First-principles data

EuLaZn3In in P3m1; HSE03; minimum optical phonon frequency ω_min at the Γ point (imaginary modes negative): 57.66 cm^-1
Y6Co4NiPd in I4/mmm, -2.4% uniaxial strain along [100]; DFT-PBEsol; minimum optical phonon frequency ω_min at the Γ point (imaginary modes negative): 63.33 cm^-1
MgHg5Se4Te2 in P3m1, +1% biaxial strain in the (0001) plane; DFT-PBEsol; minimum optical phonon frequency ω_min at the Γ point (imaginary modes negative): 14.96 cm^-1
MoNi6Zn in P4/mmm, on the lattice of MoPd6Zn; DFT-PBEsol; minimum optical phonon frequency ω_min at the Γ point (imaginary modes negative): 59.53 cm^-1